Formula, Space group, Functional, Result
PaPuO6, I4/m, r2SCAN, "Pu 5f orbital occupancy per atom 4.7; plutonium 5f band centre (filled states only, valence band top at zero) -2.04 eV; O 2p orbital occupancy per atom 4.4; oxygen 2p band centre (filled states only, valence band top at zero) -2.38 eV"
InRuCoHf, "F-43m, #216", r2SCAN, In 5s orbital occupancy per atom 1.1; centre of gravity of the occupied In 5s states with respect to the Fermi energy -7.04 eV; In 5p orbital occupancy per atom 2.4; centre of gravity of the occupied In 5p states with respect to the Fermi energy -3.61 eV
Na2Si2S5, "Cmcm, #63", r2SCAN, "Si 3p orbital occupancy per atom 2.2; S 3p orbital occupancy per atom 4.8; sulfur 3p band centre (filled states only, valence band top at zero) -1.80 eV"
YbCsTe4, "P4/nbm, #125", r2SCAN+rVV10, Cs 5p orbital occupancy per atom 6.0; centre of gravity of the occupied Cs 5p states with respect to the Fermi energy -8.78 eV; Yb 5d orbital occupancy per atom 1.9; Yb 4f orbital occupancy per atom 13.6; centre of gravity of the occupied Yb 4f states with respect to the Fermi energy -0.94 eV; Te 5s orbital occupancy per atom 1.8
YbHgO2, R-3m, r2SCAN, O 2p orbital occupancy per atom 5.0; centre of gravity of the occupied O 2p states with respect to the Fermi energy -3.66 eV
Al3Ga2Y3, "Cmcm, #63", r2SCAN, Al 3p orbital occupancy per atom 2.2; centre of gravity of the occupied Al 3p states with respect to the Fermi energy -2.71 eV
Ag6ZrMg5, "Immm, #71", r2SCAN, Zr 4d orbital occupancy per atom 3.4; centre of gravity of the occupied Zr 4d states with respect to the Fermi energy -1.92 eV; Ag 4d orbital occupancy per atom 9.8; centre of gravity of the occupied Ag 4d states with respect to the Fermi energy -5.38 eV
C16H14Cl2N4OZn, "P-1, #2", r2SCAN+rVV10, "N 2p orbital occupancy per atom 3.2; nitrogen 2p band centre (filled states only, valence band top at zero) -5.50 eV; H 1s orbital occupancy per atom 0.7; hydrogen 1s band centre (filled states only, valence band top at zero) -6.34 eV; Cl 3p orbital occupancy per atom 5.7; chlorine 3p band centre (filled states only, valence band top at zero) -1.65 eV"
Al20V2La, "Fd-3m, #227", r2SCAN, Al 3p orbital occupancy per atom 2.1; centre of gravity of the occupied Al 3p states with respect to the Fermi energy -4.29 eV
MgCeN2, "Pnma, #62", r2SCAN, "Ce 5d orbital occupancy per atom 1.7; cerium 5d band centre (filled states only, valence band top at zero) -2.51 eV; Ce 4f orbital occupancy per atom 1.0; cerium 4f band centre (filled states only, valence band top at zero) -1.12 eV; N 2p orbital occupancy per atom 4.2; nitrogen 2p band centre (filled states only, valence band top at zero) -1.86 eV"
PdCsCl3, "Ibam, #72", r2SCAN+rVV10, "Cs 5p orbital occupancy per atom 6.0; cesium 5p band centre (filled states only, valence band top at zero) -6.96 eV; Pd 4d orbital occupancy per atom 8.8; palladium 4d band centre (filled states only, valence band top at zero) -1.56 eV; Cl 3p orbital occupancy per atom 5.5; chlorine 3p band centre (filled states only, valence band top at zero) -2.56 eV"
HgCsF5, "Imma, #74", r2SCAN, Cs 5p orbital occupancy per atom 6.0; centre of gravity of the occupied Cs 5p states with respect to the Fermi energy -5.42 eV; Hg 5d orbital occupancy per atom 9.1; centre of gravity of the occupied Hg 5d states with respect to the Fermi energy -6.86 eV; F 2p orbital occupancy per atom 5.6; centre of gravity of the occupied F 2p states with respect to the Fermi energy -2.93 eV
Rh2NiTe4, "C2/m, #12", r2SCAN, Te 5p orbital occupancy per atom 4.1; centre of gravity of the occupied Te 5p states with respect to the Fermi energy -3.93 eV
Ru4FeTa3, "Pmmm, #47", r2SCAN, Ta 5d orbital occupancy per atom 3.8; centre of gravity of the occupied Ta 5d states with respect to the Fermi energy -3.85 eV; Fe 3d orbital occupancy per atom 6.5; centre of gravity of the occupied Fe 3d states with respect to the Fermi energy -3.57 eV; Ru 4d orbital occupancy per atom 7.3; centre of gravity of the occupied Ru 4d states with respect to the Fermi energy -3.54 eV
In2ZnMg2, "Amm2, #38", r2SCAN, Zn 3d orbital occupancy per atom 10; centre of gravity of the occupied Zn 3d states with respect to the Fermi energy -7.70 eV; In 5s orbital occupancy per atom 1.5; centre of gravity of the occupied In 5s states with respect to the Fermi energy -5.57 eV; In 5p orbital occupancy per atom 2.9; centre of gravity of the occupied In 5p states with respect to the Fermi energy -3.13 eV
NH5VSe2O7, "P21/m, #11", r2SCAN+U, "N 2p orbital occupancy per atom 4.2; nitrogen 2p band centre (filled states only, valence band top at zero) -8.59 eV; H 1s orbital occupancy per atom 0.4; hydrogen 1s band centre (filled states only, valence band top at zero) -8.55 eV; V 3d orbital occupancy per atom 3.0; vanadium 3d band centre (filled states only, valence band top at zero) -3.18 eV"